First-principles data

compound, symmetry, system, functional, maximum phonon energy [meV]
ordered Sn0.75Ge0.25O2, Immm, hole carriers, PBEsol on HSE06 bands, 98
SrPtSi, P213, -, PBEsol with spin–orbit coupling, 50